Crystal  Space group  System  Theory  Remark  Lowest plasmon energy (best-conducting or mean polarization) [eV]
YMg2S3  C2/m  -  r2SCAN, for the best-conducting or the mean polarisation  -  18.10
AgSb5Te4  R-3m  -  r2SCAN+rVV10, for the best-conducting or the mean polarisation  above a zero of ε1 at 0.71 eV that is too damped to count  17.53
ZrTe3  P2_1/m  wavelength: 633, thickness: 10  r2SCAN, for the best-conducting or the mean polarisation  -  17.40
Lu2Ni4SiP3  P4mm  -  r2SCAN, for the best-conducting or the mean polarisation  -  19.66
BaBeP  P-6m2  wavelength: 800, thickness: 10  PBEsol, for the best-conducting or the mean polarisation  -  11.30
LiHgI  Cmcm  -  r2SCAN+rVV10, for the best-conducting or the mean polarisation  -  1.02
SrBiI  I4/mmm  wavelength: 633, thickness: 10  PBEsol, for the best-conducting or the mean polarisation  -  14.02
YNiSi  I4_1md  -  r2SCAN, for the best-conducting or the mean polarisation  above a zero of ε1 at 2.97 eV that is too damped to count  15.37
Li2Mg2HgCd5  R-3m  -  r2SCAN, for the best-conducting or the mean polarisation  -  8.63
PdTe2  P-3m1  -  r2SCAN+rVV10, for the best-conducting or the mean polarisation  -  18.69
AgAlGe  Ama2  wavelength: 633, thickness: 10  PBEsol, for the best-conducting or the mean polarisation  -  14.59
NaCaPt2P2  P-6m2  -  r2SCAN+rVV10, for the best-conducting or the mean polarisation  -  16.11
Ac2AsTe  P6_3/mmc  wavelength: 633, thickness: 200  PBEsol, for the best-conducting or the mean polarisation  -  10.87
AgNb2S4  P3m1  -  r2SCAN, for the best-conducting or the mean polarisation  -  0.83
LiMg2Ga3  P-3m1  -  r2SCAN, for the best-conducting or the mean polarisation  -  13.24
Ni2ZnGe  Fm-3m  -  r2SCAN, for the best-conducting or the mean polarisation  above a zero of ε1 at 1.81 eV that is too damped to count  19.20
Sc2Al  P6_3/mmc  -  r2SCAN, for the best-conducting or the mean polarisation  -  13.82
Li3BaCd2  P6/mmm  wavelength: 555, thickness: 10  PBEsol, for the best-conducting or the mean polarisation  -  4.09
BaGe5  Imma  -  r2SCAN, for the best-conducting or the mean polarisation  -  13.00
Sc2RhO2  I4/mmm  wavelength: 633, thickness: 10  PBEsol, for the best-conducting or the mean polarisation  -  9.13
Pd4Pt5In2Sn  P4/mmm  -  r2SCAN, for the best-conducting or the mean polarisation  above a zero of ε1 at 0.89 eV that is too damped to count  22.25
LiNiGe  P4/nmm  wavelength: 633, thickness: 10  r2SCAN, for the best-conducting or the mean polarisation  -  15.82
Sc4Pt3  P4/mmm  -  r2SCAN, for the best-conducting or the mean polarisation  -  11.91
BaGa3Al2  I4/mmm  -  r2SCAN, for the best-conducting or the mean polarisation  -  12.12
Pd3ZnIn2  P-3m1  wavelength: 633, thickness: 10  PBEsol, for the best-conducting or the mean polarisation  above a zero of ε1 at 2.34 eV that is too damped to count  11.97
Hf3CN2  Immm  wavelength: 800, thickness: 10  PBEsol, for the best-conducting or the mean polarisation  above a zero of ε1 at 2.55 eV that is too damped to count  18.38
ZrPt  Cmcm  wavelength: 633, thickness: 10  PBEsol, for the best-conducting or the mean polarisation  above a zero of ε1 at 3.09 eV that is too damped to count  13.48
CaPtBi  Pnma  -  r2SCAN+rVV10, for the best-conducting or the mean polarisation  -  12.19
TaWTe4  Pmn21  -  r2SCAN, for the best-conducting or the mean polarisation  -  19.36
Tl3TaSe2  P-6m2  -  r2SCAN+rVV10, for the best-conducting or the mean polarisation  -  10.18
CaGaN  P4/nmm  -  r2SCAN+rVV10, for the best-conducting or the mean polarisation  above a zero of ε1 at 2.26 eV that is too damped to count  12.69
spinel CuIr2S4  -  -  r2SCAN, for the best-conducting or the mean polarisation  -  1.03